{"compound": "Y4C2BiSb", "space_group": "P-6m2, no. 187", "method": "DFT (r2SCAN)", "per-atom electron population of the occupied Y(4d) states": 1.9, "per-atom electron population of the occupied C(2p) states": 3.4, "EF-referenced center of mass of the occupied C 2p partial DOS [eV]": -1.77, "per-atom electron population of the occupied Bi(6s) states": 1.7, "EF-referenced center of mass of the occupied Bi 6s partial DOS [eV]": -11.03, "per-atom electron population of the occupied Bi(6p) states": 3.5}
{"compound": "Nd2Tc2O7", "space_group": "Fd-3m", "system": "at 300 K", "method": "DFT (r2SCAN)", "median free path of the heat carriers [nm]": 66, "median phonon group velocity (heat-carrying modes) [km s⁻¹]": 3.3, "τ_median of heat-conducting phonons [ps]": 13}
{"compound": "C4H12CuN10O2", "space_group": "P21/c, no. 14", "method": "r²SCAN+rVV10", "mh* (DOS) [m0]": 6.5, "VB effective density of states at room temperature [cm^-3]": 4.1e+20, "energy separation to the next valence band of the same spin [eV]": 0.00, "energy distance to the opposite-spin VBM [eV]": 0.27}
{"compound": "Li6MgPb2", "space_group": "P-3m1, no. 164", "method": "DFT (r2SCAN)", "R at λ = 450 nm [%]": 60, "R at λ = 550 nm [%]": 56, "R at λ = 633 nm [%]": 51, "R at λ = 650 nm [%]": 50}
{"compound": "AlSb", "space_group": "F-43m, no. 216", "system": "carriers: electrons", "method": "hybrid DFT (HSE06)", "smallest HSE06 direct gap between the first and second conduction bands near the band edge (up to 5 eV) [eV]": 0.22}
{"compound": "HgMnF2", "space_group": "R-3m", "method": "r²SCAN+U+rVV10", "saturation magnetic polarisation Js [T]": 0.76}
{"compound": "Fr2NaLaAt6", "space_group": "Fm-3m, no. 225", "method": "r²SCAN+rVV10", "mean Fr Bader volume [Å^3]": 51.8, "mean Na Bader volume [Å^3]": 9.5, "mean La Bader volume [Å^3]": 23.2, "mean At Bader volume [Å^3]": 61.6}
{"compound": "Pd5Cu6Au", "space_group": "Immm", "method": "DFT (r2SCAN)", "color coordinate L*": 82, "CIE 1976 a* coordinate": 0.00, "b*": 5, "colour coordinate C* (CIELAB)": 5}
{"compound": "orthorhombic NdCoO3", "space_group": "Pnma", "system": "at 300 K", "method": "r²SCAN+U", "frequency at which the normalised accumulated lattice thermal conductivity reaches 50% [1/cm]": 61, "frequency at which the normalised accumulated lattice thermal conductivity reaches 90% [1/cm]": 276}
{"compound": "Ba2ZrGeO6", "space_group": "Fm-3m, no. 225", "method": "DFT (r2SCAN)", "E_form [eV atom⁻¹]": -3.02}
{"compound": "CsCaBi", "space_group": "P4/nmm, no. 129", "method": "r²SCAN+rVV10", "average partial charge on cesium by Bader partitioning [e]": 0.68, "average partial charge on calcium by Bader partitioning [e]": 1.36, "average partial charge on bismuth by Bader partitioning [e]": -2.04}
{"compound": "IrCoAl2", "system": "(110)-cut slab, about 10 Å thick, with Ge for the outermost Al", "method": "vdW-DF2", "work function φ [eV]": 5.07}
{"compound": "La27WPt17", "space_group": "P1, no. 1", "system": "dilute solid solution of tungsten", "method": "DFT (r2SCAN)", "dopant solution energy [eV]": 2.17, "E_sol(dopant) at the solubility limit [eV]": 2.17, "dopant relaxation volume [Å^3]": 1.3, "Eb (solute–vacancy) [eV]": -0.05}
{"compound": "ScMnGe", "space_group": "P-62m, no. 189", "method": "DFT (r2SCAN)", "pressure coefficient of the highest-frequency mode [cm-1/GPa]": 5.0, "Grueneisen coefficient of the highest-lying vibrational mode": 1.78, "minimum mode Grüneisen parameter γ_min (ω ≥ 50 cm-1)": 0.8, "B0 [GPa]": 92}
{"compound": "C6H18Cl2N2O4", "space_group": "P1, no. 1", "method": "hybrid DFT (HSE06)", "calculated smallest direct gap [eV]": 6.54, "calculated electronic band gap Eg with SOC included [eV]": 6.50}
{"compound": "Ta2PdS6", "space_group": "C2/m, no. 12", "system": "n-type carriers", "method": "r²SCAN + SOC", "remark": "The undoped crystal's own electrons and holes change the coefficient by 10 μV/K or more up to 10²⁰ per cm³ at 300 K, up to 10²⁰ at 600 K and up to 10²¹ at 900 K, and the second set's often at heavier doping and lower temperature too. Those values hang on the overlap, and on giving electrons and holes the same relaxation time. r2SCAN can close a real gap. HSE06 gives these bands a gap of 0.32 eV", "thermoelectric power (TEP) at room temperature with doping of 1e+18 per cubic centimetre [μV K⁻¹]": -22, "thermoelectric power (TEP) at room temperature with doping of 1e+19 per cubic centimetre [μV K⁻¹]": -30, "thermoelectric power (TEP) at room temperature with doping of 1e+20 per cubic centimetre [μV K⁻¹]": -83, "thermoelectric power (TEP) at room temperature with doping of 1e+21 per cubic centimetre [μV K⁻¹]": -36}
{"compound": "Pa2NHSe2", "space_group": "Ibam", "method": "DFT (r2SCAN)", "spin polarization of the current [%]": 50}
{"compound": "Hf5CrCo4", "space_group": "P4/mmm, no. 123", "method": "DFT (PBEsol)", "density of electronic states g(E) within roughly 0.2 eV on either side of the Fermi level [states/eV per atom]": 0.869, "electron spin polarization in an energy window around EF [%]": -12.37, "maximum local spin moment [μ_B]": 0.963}
{"compound": "Zr2FeNiSb2", "space_group": "I-42d, no. 122", "method": "DFT (r2SCAN)", "E_form [eV atom⁻¹]": -0.68}
{"compound": "Ag2In2SiS6", "space_group": "Cc", "method": "DFT (r2SCAN)", "shear elastic modulus [GPa]": 17.6, "modulus of elasticity in tension [GPa]": 45.7, "Poisson's ratio (μ)": 0.30, "density ρ [g/cm^3]": 4.34, "K [GPa]": 38.0, "universal anisotropy": 0.26, "measured": "density 4.443 g/cm³ (monoclinic, X-ray density)"}
{"compound": "ZnGeF4", "space_group": "P-1, no. 2", "method": "r²SCAN+rVV10", "dE_g/dP [meV/GPa]": -79.1, "calculated bandgap volume deformation potential αV [eV]": 2.21, "calculated volume deformation potential of the minimum direct band gap [eV]": 2.21, "K [GPa]": 28.0}
{"compound": "CdInTeI", "space_group": "R3m, no. 160", "method": "hybrid DFT (HSE06)", "calculated VBM–CBM gap [eV]": 1.35}
{"compound": "RhPt5B3", "space_group": "C2/m", "method": "DFT (r2SCAN)", "per-atom electron population of the occupied Rh(4d) states": 8.3, "EF-referenced center of mass of the occupied Rh 4d partial DOS [eV]": -2.55, "per-atom electron population of the occupied Pt(5d) states": 8.9, "EF-referenced center of mass of the occupied Pt 5d partial DOS [eV]": -3.78, "per-atom electron population of the occupied B(2p) states": 2.5, "EF-referenced center of mass of the occupied B 2p partial DOS [eV]": -5.52}
{"compound": "Ac(OH)2I", "space_group": "P21/m, no. 11", "method": "r²SCAN shifted to the HSE06 gap + SOC", "absorption threshold for vertical transitions at α = 1 μm⁻¹ [eV]": 4.92, "calculated absorption onset energy minus bandgap [eV]": 0.48, "absorption threshold for vertical transitions at α = 10 μm⁻¹ [eV]": 5.64, "α_direct at λ = 589 nm [per μm]": 0.00, "limiting efficiency of a 0.5-micrometre-thick solar cell based on the direct absorption spectrum [%]": 0.0}